DFT results

1. BiMg2FeO6 (space group R3): r2SCAN+U bulk modulus K 160 GPa
2. Sc6In5Al (space group Cmmm): r2SCAN crystallographic density Dx 5.53 g/cm3
3. AgZn2F6 (space group C2/m): r2SCAN electron mass 8° off the [101̄] direction 2.6 m_0, electron effective mass along b 4.8 m_0, electron mass 13° off the [101] direction 11 m_0
4. Ti2Rh (space group C2/m): HISS average volume per atom 15 A^3/atom
5. In2S3 (space group R-3c), P on S's site: HSE06 (3+/+) thermodynamic transition level above the valence band edge 1.07 eV, (3+/+) thermodynamic transition level below the conduction band edge 0.32 eV
6. Na₂H₄Te₂O₇ (space group P1̄), conduction electrons: r2SCAN + spin-orbit coupling S (900 K, doping 1e+18 cm⁻³) -762 uV/K, S (900 K, doping 1e+19 cm⁻³) -564 uV/K, S (900 K, doping 1e+20 cm⁻³) -366 uV/K, S (900 K, doping 1e+21 cm⁻³) -168 uV/K
7. SrAu2Ga3 (space group C2/m): r2SCAN calculated Eg (with SOC) 0.00 eV
8. BaCa₂Y₆O₁₂ (space group P6̄), holes: r2SCAN + spin-orbit coupling (remark: The holes are so heavy that they may hop rather than move in bands, which the calculation assumes) S (900 K, doping 1e+18 cm⁻³) 850 uV/K, S (900 K, doping 1e+19 cm⁻³) 652 uV/K, S (900 K, doping 1e+20 cm⁻³) 453 uV/K, S (900 K, doping 1e+21 cm⁻³) 255 uV/K
9. CaPt₂ZnGa (space group I4̄m2): r2SCAN elastic constant C11 121 GPa, elastic constant C12 82.0 GPa, elastic constant C13 109 GPa, elastic constant C33 175 GPa, elastic constant C44 26.5 GPa, elastic constant C66 26.4 GPa
10. L12 MnNi₃: LDA (remark: without LO-TO splitting) highest optical phonon frequency at Γ 307 cm⁻¹
11. TaNb4Au (space group P2/m): r2SCAN density of states at the Fermi energy including spin-orbit interaction 0.98 per eV per atom
12. Cu₈Pt₃IrTe₇I₈ (space group Cm): r2SCAN shear modulus μ 10 GPa, E 27 GPa
13. ordered Cu₂Cd₀.₅Zn₀.₅GeO₄ (space group P2/c): HSEsol calculated electronic band gap 1.9 eV
14. KAg₃Se₂ (space group P3̄m1): r2SCAN crystallographic density Dx 4.834 g/cm3, ⟨dNN⟩ 2.687 angstrom, a 5.787 angstrom, unit-cell parameter c 6.168 angstrom, average nearest-neighbor distance at the 6-coordinate K site 3.551 angstrom
15. monoclinic BaBiO₃ (space group C2/m): HSE06 calculated electronic band gap 0.7 eV
16. RaLaCuO₂(BO₃) (space group P4bm): r2SCAN+U largest spin magnetic moment in an atom-centered sphere 0.59 μ_B, splitting between spin-up and spin-down bands averaged over the top 1 eV of filled states 0.014 eV, splitting between spin-up and spin-down bands averaged over the bottom 1 eV of empty states 0.011 eV, ΔE (lowest non-altermagnetic order minus lowest altermagnetic order) 0.0 meV per magnetic atom
17. Cr₃Pt (space group Pm3̄n), double counting: fixed, bands: pbesol, kelvin: 600: PBEsol+DMFT at 600 K with a fixed double counting, paramagnetic DMFT gap in the paramagnetic phase 0.0 eV, mass enhancement m*/m from DFT+DMFT 2.99, DMFT electronic specific heat coefficient per formula unit 47.6 mJ/(mol K²), DMFT local moment m_loc on long timescales 1.57 μ_B, equal-time local moment from DMFT 2.6 μ_B
18. BaTiO₃ (space group Amm2), holes: r2SCAN + spin-orbit coupling peak relaxation-time-normalized power factor at room temperature 26 ×10¹⁰ W/(m K² s), peak relaxation-time-normalized power factor at 600 K 53 ×10¹⁰ W/(m K² s), peak relaxation-time-normalized power factor at 900 K 76 ×10¹⁰ W/(m K² s)
19. MoPt₃Co₂ (space group P6̄m2): LAK (remark: doubtful: it includes the strain energy of another functional's geometry) enthalpy of formation -0.1 eV per atom
20. Y10PtIn3 (space group P63/mmc): r2SCAN total spin moment (SOC included) 2.21 μB per formula unit
21. Ba₅Gd₈Zn₄O₂₁ (space group I4/m): r2SCAN and HSE06 static relative permittivity 20
22. Ti₉Cr₄Ni (space group P6₃/mmc): r2SCAN magnetization M 0.1 μB per atom
23. Na₂Ba₂UO₂S₄ (space group P1̄): r2SCAN + spin-orbit coupling valence-band spin splitting Δv 0.00 meV, valence-band spin-splitting constant 0.00 eV Å, conduction-band spin splitting 0.00 meV, conduction-band spin-splitting coefficient α 0.00 eV Å
24. Pd₄Pt₅Sn₄ (space group I4/m): r2SCAN occupation n_5p per Sn atom 2.5, DOS-weighted average of E − EF over occupied Sn 5p states -4.57 eV
25. MnSi₂ (space group P4/mmm), spin-restricted: r2SCAN enthalpy of formation -0.2 eV per atom
26. AgAu₅Zn₃Ga₆ (space group C2/m), pair in the far arrangement: r2SCAN minimum distance between the two silver atoms 4.530 angstrom
27. ordered SrTe₀.₈S₀.₂ (space group I4/mmm): r2SCAN + spin-orbit coupling intrinsic electrical conductivity in the a direction divided by the relaxation time at 900 K 8.2e-05 ×10¹⁸ per Ω m s, intrinsic c-axis conductivity per unit relaxation time (σc/τ) at T = 900 K 4.2e-05 ×10¹⁸ per Ω m s
28. CsMnVF6 (space group Imma): r2SCAN+U bulk modulus K 48 GPa
29. ScVO₂(SeO₃)₂ (space group P2₁/c), vanadium self-interstitial: r2SCAN with HSE06 band edges unpaired electron number in the q = +5 state 0.00, unpaired electron number in the q = +4 state 1, unpaired electron number in the q = +3 state 2, unpaired electron number in the q = +2 state 3, unpaired electron number in the q = 0 state 1
30. hexagonal InGaO3 (space group P63/mmc), -0.75% uniaxial strain along [11-20]: r2SCAN+D4 static relative permittivity 12
31. baddeleyite-type HfO₂, F–vacancy complex (F(O)–Vac(O)): r2SCAN (3+/2+) thermodynamic transition level above the valence band edge 2.71 eV, (2+/+) thermodynamic transition level above the valence band edge 3.05 eV, (+/0) thermodynamic transition level above the valence band edge 4.17 eV, (0/-) thermodynamic transition level above the valence band edge 4.54 eV, (-/2-) thermodynamic transition level above the valence band edge 4.71 eV
32. cubic CdTe(110) deposited on tetragonal Ba₂ZnN₂(110), coincidence cell 2: r2SCAN+rVV10 ideal work of separation 0.670 J/m^2, minimum distance across the interface d_min 2.27 angstrom, interfacial dipole 1.94 eV